{"compound": "Ga10Zn3GeAs14 (1 1 1)", "space_group": "No. 5", "method": "r²SCAN", "surface formation energy [J m-2]": 0.76}
{"compound": "FeS (iron(II) sulfide)", "space_group": "No. 67", "method": "r²SCAN+rVV10", "interlayer distance in the bulk crystal [Å]": 5.02, "d_min (interlayer, atom to atom) [Å]": 3.65}
{"compound": "NH4CH2O2N", "space_group": "Ibam", "method": "r²SCAN+rVV10", "CBM effective mass [m₀]": 0.66}
{"compound": "alpha-silver antimony sulfide", "space_group": "No. 15", "method": "r²SCAN", "principal EFG component V_zz at the Sb site [×10²¹ V/m²]": -23.8, "quadrupole asymmetry parameter for antimony": 0.30, "modulus of the antimony nuclear quadrupole coupling e²Qq/h [MHz]": 313, "highest NQR transition frequency for Sb [MHz]": 92.1}
{"compound": "AlPtFeTi", "space_group": "No. 216", "method": "r²SCAN", "volume dependence of the magnetic moment, ∂ln m/∂ln V": 2.01, "K [GPa]": 178}
{"compound": "BSe (boron monoselenide)", "space_group": "No. 166", "system": "-1% biaxial strain parallel to (0001)", "method": "rev-vdW-DF2", "cell volume per atom [Å³ per atom]": 16.0}
{"compound": "Rh2RbCs3O6", "space_group": "No. 12", "method": "r²SCAN+rVV10", "cell volume per atom [Å³ per atom]": 23.8}
{"compound": "Li5Br4F", "space_group": "No. 166", "method": "PBEsol", "lowest ω_opt(Γ) (< 0 if imaginary) [cm⁻¹]": -165.5, "mean high-frequency relative permittivity": 3.393, "n_∞ (orientational average)": 1.842, "birefringence n_∥ − n_⊥ relative to the optic axis": -0.032}